Calculated properties

Fr3UCl6 [P21/c] was studied in r²SCAN+U, where its energy above the convex hull equals 0.0 meV per atom and its density equals 4.40 g/cm^3.

HgAsP [R3m] was studied in r²SCAN+rVV10, where its energy above the convex hull equals 63 meV per atom, its E_coh per atom equals 2.39 eV/atom, its density equals 6.85 g/cm^3 and its formation energy with SOC equals 0.084 eV/atom.

In2Po5 [C2/m] was studied in r²SCAN+rVV10, where its energy above the convex hull equals 0.0 meV per atom, its E_coh per atom equals 2.71 eV/atom, its density equals 8.14 g/cm^3 and its formation energy with SOC equals -0.149 eV/atom.

Within r²SCAN+rVV10, C8H20F4O4Te [P21] is found to have an energy above the convex hull of 208 meV per atom, an E_coh per atom of 4.00 eV/atom, a density of 1.92 g/cm^3 and a formation energy with SOC of -0.596 eV/atom.

Within r2SCAN, YNb2O5N [P1] is found to have an energy above the convex hull of 59 meV per atom, an E_coh per atom of 6.91 eV/atom and a density of 5.55 g/cm^3.

Li2PtBr6 [P-31m] was studied in r²SCAN+rVV10, where its energy above the convex hull equals 0.0 meV per atom, its E_coh per atom equals 3.02 eV/atom, its density equals 4.98 g/cm^3 and its formation energy with SOC equals -0.984 eV/atom.

Within r2SCAN, SrCu4TiO(PO4)4 [P4212] is found to have an energy above the convex hull of 0.0 meV per atom, an E_coh per atom of 5.30 eV/atom and a density of 4.10 g/cm^3.

Within r2SCAN, CeGdS3 [Pnma] is found to have an energy above the convex hull of 0.0 meV per atom, an E_coh per atom of 5.77 eV/atom and a density of 5.61 g/cm^3.

Within r²SCAN+rVV10, C8H7N3O3S [P-1] is found to have an energy above the convex hull of 276 meV per atom, an E_coh per atom of 4.95 eV/atom and a density of 1.73 g/cm^3.

Within r²SCAN+rVV10, Ag2Mg3Br8 [C2/m] is found to have an energy above the convex hull of 35 meV per atom, an E_coh per atom of 3.10 eV/atom and a density of 4.47 g/cm^3.

Within r2SCAN, cristobalite SiO2 [P41212] is found to have an energy above the convex hull of 7 meV per atom, an E_coh per atom of 6.46 eV/atom and a density of 2.32 g/cm^3. As measured, it has a cohesive energy of 1855.3 kJ/mol (α-cristobalite, 298 K, enthalpy of atomisation from thermochemical data) and a density of 2.26 g/cm³ (cristobalite, X-ray density, phase in fly ash sintered at 1200 C, X-ray diffraction).

Within r²SCAN+U+rVV10, HgMoCl6 [P-1] is found to have an energy above the convex hull of 33 meV per atom, a density of 4.11 g/cm^3 and a formation energy with SOC of -0.916 eV/atom.

Within r²SCAN+U, UVO5 [Pbcm] is found to have an energy above the convex hull of 0.0 meV per atom and a density of 6.63 g/cm^3. In the lab, it shows a density of 6.71 g/cm³ (single crystal, X-ray diffraction).

Within r²SCAN+rVV10, CsNa2I3 [Immm] is found to have an energy above the convex hull of 37 meV per atom, an E_coh per atom of 2.78 eV/atom, a density of 3.73 g/cm^3 and a formation energy with SOC of -1.531 eV/atom.

RaSr3Co4O12 [P1] was studied in r²SCAN+U, where its energy above the convex hull equals 17 meV per atom, its density equals 5.98 g/cm^3 and its formation energy with SOC equals -1.918 eV/atom.

Pb2O3 [Pnma] was studied in r2SCAN, where its energy above the convex hull equals 59 meV per atom, its E_coh per atom equals 3.88 eV/atom, its density equals 10.24 g/cm^3 and its formation energy with SOC equals -0.930 eV/atom. When Pb2O3 (P21/c) is measured, the density is 10.05 g/cm³ (298 K) and the formation enthalpy is -491.7 kJ/mol (298 K).